{"formula": "HgKP3O9", "sg": "P2_12_12_1, #19", "xc": "r2SCAN with spin–orbit coupling", "spin-orbit-induced spin splitting in the valence band [meV]": 6, "conduction band spin-splitting energy [meV]": 0.00}
{"formula": "Ba2In2O5", "sg": "Ima2", "case": "at 600 K", "xc": "DFT (r2SCAN)", "median mean free path of heat-carrying phonons [nm]": 18, "median group speed of heat-conducting phonon modes [km s⁻¹]": 2.4, "median relaxation time of heat-carrying phonons [ps]": 7.0}
{"formula": "Sr2KCs2Cl7", "sg": "I4/mmm, #139", "xc": "r2SCAN with spin–orbit coupling", "spin-orbit-induced spin splitting in the valence band [meV]": 0.00, "spin-splitting parameter α of the valence band [eV Å]": 0.00, "conduction band spin-splitting energy [meV]": 0.00, "conduction-band spin-splitting constant α [eV Å]": 0.00}
{"formula": "LiPuNb2N4", "sg": "P2/m", "xc": "DFT (r2SCAN)", "density of states at the Fermi level with spin-orbit coupling [per eV per atom]": 0.41}
{"formula": "Pd7SbTe2", "sg": "I4/mmm, #139", "xc": "DFT (r2SCAN)", "remark": "metallic, and in good metals electrons carry most of the heat", "ratio of bulk modulus to shear modulus": 5.66, "longitudinal wave velocity [km s⁻¹]": 3.93, "shear wave velocity [km s⁻¹]": 1.48, "Debye sound velocity vD [km s⁻¹]": 1.68, "Debye temperature [K]": 190, "lower limit of lattice thermal conductivity [W/(m K)]": 0.55}
{"formula": "In2O5As", "sg": "P-1, #2", "case": "holes", "xc": "HSE06 with spin–orbit coupling", "S (900 K, doping 1e+18 cm⁻³) [μV K⁻¹]": 790, "S (900 K, doping 1e+19 cm⁻³) [μV K⁻¹]": 592, "S (900 K, doping 1e+20 cm⁻³) [μV K⁻¹]": 393, "S (900 K, doping 1e+21 cm⁻³) [μV K⁻¹]": 196}
{"formula": "CuAl on AlGaN2(0001)", "xc": "r2SCAN with HSE06 band edges", "remark": "this method failed its lab check", "ΦBn [eV]": 1.06, "ΦBp [eV]": 3.12}
{"formula": "AgNa2F4", "sg": "P2_1/c, #14", "xc": "DFT (r2SCAN)", "mean atomic volume [Å³ per atom]": 13}
{"formula": "Bi2SO5", "sg": "P1, #1", "case": "P = 5 GPa", "xc": "HSE06+BSE", "Eb^exc of the direct-exciton ground state [eV]": 0.381, "energy of the lowest optically active exciton [eV]": 3.818, "n(589 nm) with excitonic effects": 2.466}
{"formula": "InTlTi6N2", "sg": "P4/mmm, #123", "xc": "DFT-PBEsol", "remark": "doubtful: two programs disagree under PBEsol", "589 nm extinction coefficient": 3.024}
{"formula": "AlNb2C", "sg": "R3m, #160", "xc": "hybrid DFT (HSE06)", "frequency of the lowest Γ-point optical mode (negative values denote imaginary frequencies) [cm-1]": 179.3}
{"formula": "Ir2VTa", "sg": "P4/mmm, #123", "xc": "DFT (r2SCAN)", "mean atomic volume [Å³ per atom]": 15}
{"formula": "C17H18N4S", "sg": "P-1, #2", "xc": "hybrid DFT (HSE06)", "calculated minimum direct energy gap [eV]": 3.27, "calculated band gap in the presence of spin-orbit coupling [eV]": 3.22}
{"formula": "Li8CoO6", "sg": "P63cm", "xc": "r2SCAN+U", "vibrational free energy at 50 K [meV per atom]": 77, "vibrational free energy at 100 K [meV per atom]": 76, "vibrational free energy at 200 K [meV per atom]": 72, "vibrational free energy at 298 K [meV per atom]": 60, "vibrational free energy at 600 K [meV per atom]": -8, "vibrational free energy at 1000 K [meV per atom]": -154}
{"formula": "Sr3Rh3Si2", "sg": "Pnma", "xc": "DFT (r2SCAN)", "ρλ product along the least favorable axis [×10⁻¹⁶ Ω m²]": 63.2}
{"formula": "Sr2SiTe2S2", "sg": "P21/m", "xc": "r2SCAN+rVV10", "normalized first moment of the occupied S 3p projected density of states about the VBM [eV]": -3.14}
{"formula": "NiBi2TeO8", "sg": "Cmmm, #65", "xc": "hybrid DFT (HSE06)", "largest sphere-integrated Ni moment magnitude [μB]": 1.72}
{"formula": "HfNi2GeO6", "sg": "R3, #146", "xc": "hybrid DFT (HSE06)", "largest sphere-integrated Ni moment magnitude [μB]": 1.69}
{"formula": "MnAsTe4", "sg": "P2/m, #10", "xc": "r2SCAN+rVV10", "EFG tensor eigenvalue Vzz for Mn [×10²¹ V/m²]": 0.24, "EFG asymmetry parameter η at the Mn site": 0.64, "magnitude of e²qQ/h at the Mn site [MHz]": 1.95, "maximum manganese nuclear quadrupole resonance (NQR) frequency [MHz]": 0.547, "EFG tensor eigenvalue Vzz for As [×10²¹ V/m²]": 3.13, "EFG asymmetry parameter η at the As site": 0.92}
{"formula": "CuPbRb2F6", "sg": "I4/m, #87", "xc": "DFT (r2SCAN)", "ΔEf [eV/atom]": -2.5}
{"formula": "PtCoGe2", "sg": "P2_1/m, #11", "xc": "DFT (r2SCAN)", "mean atoms-in-molecules (AIM) basin volume for Co [Å3]": 11.7, "mean atoms-in-molecules (AIM) basin volume for Pt [Å3]": 19.0, "mean atoms-in-molecules (AIM) basin volume for Ge [Å3]": 13.8}
{"formula": "NiRhCo4", "sg": "P-6m2, #187", "xc": "DFT (LDA)", "net spin moment [μB/atom]": 1.2}
{"formula": "ZnS2O6F2", "sg": "P-3, #147", "xc": "r2SCAN+rVV10 shifted to the HSE06 gap", "n∞": 1.55, "electronic dielectric constant": 2.41, "real part of the complex refractive index at 589 nm": 1.56, "zero-frequency electronic birefringence Δn(0)": 0.061, "589 nm birefringence": 0.064, "Abbe number": 86}
{"formula": "vanadium oxytrifluoride", "sg": "Cmc2_1, #36", "xc": "r2SCAN+rVV10 shifted to the HSE06 gap", "photon energy hν at the 1 per micron onset of direct absorption [eV]": 4.98, "calculated absorption onset relative to the band gap [eV]": 0.02, "photon energy hν at the 10 per micron onset of direct absorption [eV]": 5.09, "direct-transition absorption coefficient α(589 nm) [per μm]": 0.00, "ideal solar conversion efficiency of a 0.5 micron thick PV cell without phonon-assisted absorption [%]": 0.0}